Simulation summary

## Co1 F6 Na1 (R-3m)
r2SCAN+U shifted to the HSE06 gap results
refractive index n (λ → ∞): 1.93
high-frequency dielectric constant: 3.72
real refractive index (589 nm): 2.09
zero-frequency electronic birefringence Δn(0): 0.044
double refraction for 589 nm light: 0.051
reciprocal dispersive power: 6.2